With HISS, we obtain for tetragonal calcium tin selenide (CaSnSe2) (P4/mmm, no. 123) a unit-cell volume (4 atoms) of 106.9 Å³.
With r2SCAN+rVV10, we obtain for tetragonal potassium cadmium aluminum telluride (KCd2AlTe4) (I-42m, no. 121) a cell volume V (16 atoms) of 547.5 Å³.
With DFT (r2SCAN), we obtain for Hf3GeO8 (Pmmm) a volume of the unit cell of 141.9 Å³ and a number of atoms in the cell of 12.
With r2SCAN+rVV10, we obtain for tetragonal cesium potassium calcium bromide (CsKCaBr4) (I4mm, no. 107) a cell volume V (Z = 2) of 538.7 Å³ and a volume per atom of 38.48 Å³.
With DFT (r2SCAN), we obtain for Mg3ZnSe2S2 (Cm) a unit cell volume (16 atoms) of 376.3 Å³.
Calculations on cubic intermetallic Ti3VNi4Sn4 (P-43m, no. 215) with DFT (r2SCAN) yield a unit cell volume (Z = 1) of 205.1 Å³ and a volume per atom of 17.09 Å³.
Calculations on orthorhombic intermetallic W2IrNi (Pmmm, no. 47) with DFT (PBEsol) yield a cell volume of 55.70 Å³ and a number of formula units Z of 1.
Calculations on Ca2CoTeO6 (P21/c) with r2SCAN+U yield a unit cell volume of 235.8 Å³ and a number of atoms in the cell of 20.
With SevenNet-l3i5 (machine-learned potential), we obtain for cubic indium carbide (InC) (Fm-3m, no. 225) a unit-cell volume (Z = 4) of 113.5 Å³ and a volume per atom of 14.19 Å³.
Calculations on tetragonal intermetallic RhIr3 (I4/mmm, no. 139) with DFT (r2SCAN) yield a cell volume of 112.5 Å³ and a number of formula units Z of 2.
Calculations on Zr3Te4 (Cmmm) with DFT (r2SCAN) yield a unit cell volume of 388.2 Å³, a number of formula units Z of 2 and a volume per atom of 27.73 Å³.
Calculations on monoclinic K3Cr2P3S12 (P21/c, no. 14) with DFT (LDA) (remark: it relaxed far from the starting structure) yield a unit cell volume (80 atoms) of 1896 Å³.